DFT results

[derived from r2SCAN and from AFQMC on cohesion (with the RPA's size correction)] thortveitite-type Cd2As2O7 (C2/m): cohesive energy by AFQMC per volume = 0.2892 eV/Å³